Simulation summary

LuAgP<sub>2</sub> in P4/nmm, at the lattice parameters of LuCuP<sub>2</sub> by HISS → DOS near E<sub>F</sub> (about ±0.2 eV) 0.144 states/eV per atom